Calculations on B<sub>2</sub>AsP (No. 115) with r²SCAN (remark: signs depend on the cell's orientation) yield an electronic term of the EO tensor element r<sub>13</sub> of 0.47 pm/V and an electronic term of the EO tensor element r<sub>51</sub> of 0.46 pm/V.

Calculations on ordered Mg<sub>0.75</sub>Cd<sub>0.25</sub>O (No. 31) with r²SCAN (remark: signs depend on the cell's orientation) yield an electronic term of the EO tensor element r<sub>33</sub> of -1.49 pm/V, an electronic term of the EO tensor element r<sub>13</sub> of 0.46 pm/V, an electronic term of the EO tensor element r<sub>23</sub> of 0.48 pm/V, an electronic term of the EO tensor element r<sub>42</sub> of 0.46 pm/V and an electronic term of the EO tensor element r<sub>51</sub> of 0.45 pm/V.

Calculations on MgGa<sub>2</sub>SnN<sub>4</sub> (No. 121) with r²SCAN (remark: signs depend on the cell's orientation) yield an electronic term of the EO tensor element r<sub>63</sub> of -0.66 pm/V and an electronic term of the EO tensor element r<sub>41</sub> of -0.64 pm/V.

Calculations on SrNiTeO<sub>6</sub> (No. 149) with r²SCAN and r²SCAN+U (remark: signs depend on the cell's orientation) yield an electronic term of the EO tensor element r<sub>22</sub> of -1.83 pm/V and an electronic term of the EO tensor element r<sub>41</sub> of 0.00 pm/V.

Calculations on CaLaMgTaO<sub>6</sub> (No. 7) with r²SCAN (remark: signs depend on the cell's orientation) yield an electronic term of the EO tensor element r<sub>42</sub> of -0.54 pm/V, an electronic term of the EO tensor element r<sub>23</sub> of -0.54 pm/V, an electronic term of the EO tensor element r<sub>51</sub> of 0.42 pm/V, an electronic term of the EO tensor element r<sub>13</sub> of 0.41 pm/V, an electronic term of the EO tensor element r<sub>11</sub> of -0.16 pm/V and an electronic term of the EO tensor element r<sub>31</sub> of 0.13 pm/V.

With r²SCAN, we obtain for CaTi<sub>2</sub>O<sub>2</sub>(PO<sub>4</sub>)<sub>2</sub> (No. 43) (remark: signs depend on the cell's orientation) an electronic term of the EO tensor element r<sub>33</sub> of -2.64 pm/V, an electronic term of the EO tensor element r<sub>51</sub> of -2.22 pm/V, an electronic term of the EO tensor element r<sub>13</sub> of -2.04 pm/V, an electronic term of the EO tensor element r<sub>23</sub> of -0.52 pm/V and an electronic term of the EO tensor element r<sub>42</sub> of -0.46 pm/V.

With r²SCAN, we obtain for lanthanum carbonate fluoride (La(CO<sub>3</sub>)F) (No. 189) (remark: signs depend on the cell's orientation) an electronic term of the EO tensor element r<sub>11</sub> of -0.41 pm/V.

With r²SCAN and r²SCAN+rVV10, we obtain for AgMg2GaTe4 (I-42m) (remark: signs depend on the cell's orientation) an electronic term of the EO tensor element r<sub>63</sub> of 3.27 pm/V and an electronic term of the EO tensor element r<sub>41</sub> of 3.41 pm/V.

Calculations on La<sub>3</sub>InS<sub>6</sub> (No. 18) with r²SCAN (remark: signs depend on the cell's orientation) yield an electronic term of the EO tensor element r<sub>63</sub> of 0.13 pm/V, an electronic term of the EO tensor element r<sub>41</sub> of 0.13 pm/V and an electronic term of the EO tensor element r<sub>52</sub> of 0.14 pm/V.

With r²SCAN, we obtain for Bi<sub>2</sub>ZnPdO<sub>6</sub> (No. 146) (remark: signs depend on the cell's orientation) an electronic term of the EO tensor element r<sub>13</sub> of 0.11 pm/V, an electronic term of the EO tensor element r<sub>33</sub> of 1.87 pm/V, an electronic term of the EO tensor element r<sub>51</sub> of 0.12 pm/V, an electronic term of the EO tensor element r<sub>11</sub> of -0.46 pm/V, an electronic term of the EO tensor element r<sub>41</sub> of 0.00 pm/V and an electronic term of the EO tensor element r<sub>22</sub> of -2.26 pm/V.

With r²SCAN, we obtain for ZnP2 (Pna21) (remark: signs depend on the cell's orientation) an electronic term of the EO tensor element r<sub>42</sub> of 1.69 pm/V, an electronic term of the EO tensor element r<sub>23</sub> of 1.73 pm/V, an electronic term of the EO tensor element r<sub>33</sub> of 1.31 pm/V, an electronic term of the EO tensor element r<sub>13</sub> of -1.06 pm/V and an electronic term of the EO tensor element r<sub>51</sub> of -0.97 pm/V.

With r²SCAN, we obtain for Ge-fresnoite (barium titanium germanate) (No. 100) (remark: signs depend on the cell's orientation) an electronic term of the EO tensor element r<sub>51</sub> of 1.23 pm/V, an electronic term of the EO tensor element r<sub>13</sub> of 1.19 pm/V and an electronic term of the EO tensor element r<sub>33</sub> of -0.54 pm/V.

With r²SCAN and r²SCAN+rVV10, we obtain for Ag<sub>3</sub>TaSe<sub>4</sub> (No. 215) (remark: signs depend on the cell's orientation) an electronic term of the EO tensor element r<sub>41</sub> of 0.45 pm/V.

With r²SCAN, we obtain for MgZnS2 (Pmc21) (remark: signs depend on the cell's orientation) an electronic term of the EO tensor element r<sub>33</sub> of -0.69 pm/V, an electronic term of the EO tensor element r<sub>42</sub> of 0.38 pm/V, an electronic term of the EO tensor element r<sub>13</sub> of 0.32 pm/V, an electronic term of the EO tensor element r<sub>23</sub> of 0.39 pm/V and an electronic term of the EO tensor element r<sub>51</sub> of 0.32 pm/V.

With r²SCAN, we obtain for NaBaIrH<sub>6</sub> (No. 216) (remark: signs depend on the cell's orientation) an electronic term of the EO tensor element r<sub>41</sub> of 2.03 pm/V.

With r²SCAN and r²SCAN+rVV10, we obtain for ordered Cd<sub>0.5</sub>Zn<sub>0.5</sub>Te (No. 160) (remark: signs depend on the cell's orientation) an electronic term of the EO tensor element r<sub>33</sub> of -5.62 pm/V, an electronic term of the EO tensor element r<sub>22</sub> of 3.26 pm/V, an electronic term of the EO tensor element r<sub>51</sub> of 2.16 pm/V and an electronic term of the EO tensor element r<sub>13</sub> of 2.18 pm/V.

Calculations on CaWON<sub>2</sub> (No. 1) with r²SCAN (remark: signs depend on the cell's orientation) yield an electronic term of the EO tensor element r<sub>33</sub> of -5.23 pm/V, an electronic term of the EO tensor element r<sub>13</sub> of -2.61 pm/V, an electronic term of the EO tensor element r<sub>51</sub> of -2.84 pm/V, an electronic term of the EO tensor element r<sub>23</sub> of -1.58 pm/V, an electronic term of the EO tensor element r<sub>31</sub> of -0.60 pm/V and an electronic term of the EO tensor element r<sub>12</sub> of -0.39 pm/V.

Calculations on SrLaGaO4 (I4mm) with r²SCAN (remark: signs depend on the cell's orientation) yield an electronic term of the EO tensor element r<sub>33</sub> of -0.40 pm/V, an electronic term of the EO tensor element r<sub>51</sub> of 0.42 pm/V and an electronic term of the EO tensor element r<sub>13</sub> of 0.44 pm/V.

With r²SCAN and r²SCAN+rVV10, we obtain for molybdenum dioxydifluoride (MoO<sub>2</sub>F<sub>2</sub>) (No. 26) (remark: signs depend on the cell's orientation) an electronic term of the EO tensor element r<sub>33</sub> of 5.78 pm/V, an electronic term of the EO tensor element r<sub>13</sub> of 0.62 pm/V, an electronic term of the EO tensor element r<sub>23</sub> of -0.15 pm/V, an electronic term of the EO tensor element r<sub>51</sub> of 0.41 pm/V and an electronic term of the EO tensor element r<sub>42</sub> of -0.15 pm/V.

Calculations on W2MoSe6 (P3m1) with r²SCAN and r²SCAN+rVV10 (remark: signs depend on the cell's orientation) yield an electronic term of the EO tensor element r<sub>33</sub> of -0.12 pm/V, an electronic term of the EO tensor element r<sub>51</sub> of 0.04 pm/V, an electronic term of the EO tensor element r<sub>13</sub> of 0.01 pm/V and an electronic term of the EO tensor element r<sub>22</sub> of -0.03 pm/V.

With r²SCAN, we obtain for YCu<sub>2</sub>ScO<sub>2</sub>Se<sub>2</sub> (No. 99) (remark: signs depend on the cell's orientation) an electronic term of the EO tensor element r<sub>51</sub> of 1.77 pm/V, an electronic term of the EO tensor element r<sub>13</sub> of 1.54 pm/V and an electronic term of the EO tensor element r<sub>33</sub> of 0.14 pm/V.

With r²SCAN and r²SCAN+rVV10, we obtain for Ag3TaTe2Se2 (Cmm2) (remark: signs depend on the cell's orientation) an electronic term of the EO tensor element r<sub>51</sub> of 1.10 pm/V, an electronic term of the EO tensor element r<sub>33</sub> of -1.01 pm/V, an electronic term of the EO tensor element r<sub>13</sub> of 1.05 pm/V, an electronic term of the EO tensor element r<sub>42</sub> of -0.14 pm/V and an electronic term of the EO tensor element r<sub>23</sub> of -0.14 pm/V.

Calculations on BeSnN<sub>2</sub> (No. 33) with r²SCAN (remark: signs depend on the cell's orientation) yield an electronic term of the EO tensor element r<sub>33</sub> of 0.02 pm/V, an electronic term of the EO tensor element r<sub>13</sub> of 0.18 pm/V, an electronic term of the EO tensor element r<sub>51</sub> of 0.17 pm/V, an electronic term of the EO tensor element r<sub>23</sub> of -0.33 pm/V and an electronic term of the EO tensor element r<sub>42</sub> of -0.31 pm/V.

With r²SCAN, we obtain for Zn<sub>3</sub>In<sub>2</sub>O<sub>6</sub> (No. 160) (remark: signs depend on the cell's orientation) an electronic term of the EO tensor element r<sub>33</sub> of 2.47 pm/V, an electronic term of the EO tensor element r<sub>13</sub> of -0.62 pm/V, an electronic term of the EO tensor element r<sub>51</sub> of -0.64 pm/V and an electronic term of the EO tensor element r<sub>22</sub> of 0.41 pm/V.